crystal; space group; case; method; n at 2000 nm; 2000 nm birefringence
ZnYCsTe3; Cmcm; gap: own, wavelength: 2000, thickness: 500; r2SCAN+rVV10 with independent particles and r2SCAN+rVV10's gap, at 2000 nm; 2.63; 0.191